Computed values

- pseudowollastonite-type barium metagermanate, 600 K: DFT-r2SCAN frequency ω at which the normalized cumulative κ_L reaches 50% 41 cm^-1, frequency ω at which the normalized cumulative κ_L reaches 90% 119 cm^-1
- Ca5Al2Sb6 (calcium aluminum antimonide) [Pbam], 300 K: r2SCAN+rVV10 frequency ω at which the normalized cumulative κ_L reaches 50% 40 cm^-1, frequency ω at which the normalized cumulative κ_L reaches 90% 92 cm^-1